DFT results

Task: estimate the DFT-LDA result for Au3VS3Te (space group R3m).
Answer: unit cell volume (hexagonal axes) 580.0 Å³ and number of atoms in the cell 24

Task: estimate the r2SCAN meta-GGA result for triclinic GaAlSTeSe (space group P1).
Answer: unit cell volume (10 atoms) 269.1 Å³

Q: What does r2SCAN meta-GGA give for orthorhombic YCo2In (space group Pmma)?
A: The unit cell volume is 145.3 Å³ and the number of formula units Z is 2.

Task: estimate the r2SCAN meta-GGA result for hexagonal SmCd2 (space group P6/mmm).
Answer: unit cell volume 75.30 Å³ and number of atoms in the cell 3

Q: What does r2SCAN meta-GGA give for tetragonal Ti5GeSi2 (space group I4/mcm)?
A: The unit cell volume is 497.0 Å³, the number of atoms in the cell is 32 and the volume per atom is 15.53 Å³.

Q: What does r2SCAN+SOC give for monoclinic Sr2Pt2Al3 (space group C2/m)?
A: The unit cell volume (Z = 2) is 310.2 Å³ and the volume per atom is 22.16 Å³.

Task: estimate the r2SCAN+SOC result for RuRh2Pt (space group I4/mmm).
Answer: unit cell volume 112.2 Å³, number of atoms in the cell 8 and volume per atom 14.02 Å³

Task: estimate the r2SCAN+U+rVV10 result for Cu(NO3)2 (space group Fdd2).
Answer: unit cell volume 1001 Å³ and number of formula units Z 8

Task: estimate the GGA-PBE result for cubic Pd2Ni3Si3As6 (space group I-43m).
Answer: unit cell volume 991.8 Å³ and number of formula units Z 4

Q: What does GGA-PBE give for cubic Tb4CoCd (space group F-43m)?
A: The unit cell volume (Z = 16) is 2449 Å³.

Task: estimate the r2SCAN+U result for monoclinic Na2Mn3O6 (space group C2/m).
Answer: unit cell volume 245.1 Å³, number of formula units Z 2 and volume per atom 11.14 Å³

Task: estimate the GGA-PBEsol result for CdZn2S2Se (space group I-4m2).
Answer: unit cell volume (12 atoms) 264.6 Å³

Q: What does PBE0+SOC give for rhombohedral Mg2Zn3S2Te3 (space group R3m)?
A: The unit cell volume (hexagonal axes) is 800.3 Å³ and the number of formula units Z is 3.

Task: estimate the r2SCAN meta-GGA result for YRhAs (space group P-62m).
Answer: unit cell volume (Z = 3) 165.2 Å³ and volume per atom 18.35 Å³

Task: estimate the GGA-PBE result for rock-salt NaF (space group Fm-3m).
Answer: unit cell volume (8 atoms) 104.1 Å³

Q: What does Stillinger-Weber (force field) give for orthorhombic CdHg2ZnS4 (space group Amm2)?
A: The unit cell volume is 378.5 Å³, the number of formula units Z is 2 and the volume per atom is 23.66 Å³.

Q: What does r2SCAN meta-GGA give for half-Heusler LuNiSb?
A: The unit cell volume is 241.2 Å³ and the number of atoms in the cell is 12.

Task: estimate the DFT-LDA result for monoclinic Sn2Ge3Se2TeS2 (space group Cm).
Answer: unit cell volume (20 atoms) 467.4 Å³ and volume per atom 23.37 Å³

Q: What does revPBE+D3 give for olivine-type lithium magnesium phosphate?
A: The unit cell volume is 278.3 Å³, the number of formula units Z is 4 and the volume per atom is 9.940 Å³.

Q: What does r2SCAN meta-GGA give for monoclinic TaNb5Sb6 (space group Cm)?
A: The unit cell volume (Z = 2) is 510.1 Å³.

Task: estimate the GGA-PBEsol result for tetragonal SrCa2LiN (space group P4/mmm).
Answer: unit cell volume 129.5 Å³ and number of formula units Z 1

Task: estimate the GGA-PBEsol result for Mn8CN (space group Fm-3m) (remark: doubtful).
Answer: unit cell volume 406.0 Å³ and number of formula units Z 4

Q: What does rev-vdW-DF2 give for orthorhombic TiWSi4 (space group F222)?
A: The unit cell volume (Z = 4) is 335.1 Å³ and the volume per atom is 13.96 Å³.

Q: What does GFN1-xTB (tight binding) give for rhombohedral Ga6AsP5 (space group R3)?
A: The unit cell volume (hexagonal axes) is 817.6 Å³ and the number of formula units Z is 3.

Task: estimate the revPBE result for orthorhombic ZnSiP2 (zinc silicon phosphide) (space group Fdd2).
Answer: unit cell volume 640.1 Å³ and number of formula units Z 8

Q: What does r2SCAN meta-GGA give for trigonal Sr5Nb2V2O15 (space group P3m1)?
A: The unit cell volume is 301.4 Å³ and the number of atoms in the cell is 24.

Task: estimate the GGA-PBEsol result for orthorhombic Ca2PF (space group Pmmn).
Answer: unit cell volume (Z = 2) 166.5 Å³

Q: What does HSE06 hybrid DFT give for orthorhombic Ag6Cu2Zn (space group Fmmm)?
A: The unit cell volume is 579.8 Å³, the number of formula units Z is 4 and the volume per atom is 16.10 Å³.

Q: What does GGA-PBE give for trigonal Cu4AlGa3O8 (space group P-3m1)?
A: The unit cell volume is 177.5 Å³, the number of formula units Z is 1 and the volume per atom is 11.09 Å³.

Task: estimate the r2SCAN+rVV10 result for MoPt2Se5Te (space group P3m1).
Answer: unit cell volume (9 atoms) 201.3 Å³

Task: estimate the r2SCAN meta-GGA result for tetragonal Ag3SbS4 (space group I-42m).
Answer: unit cell volume (16 atoms) 388.2 Å³

Q: What does PET-OMat-S (machine-learned potential) give for In4PN3 (space group P-43m)?
A: The unit cell volume (Z = 1) is 147.1 Å³.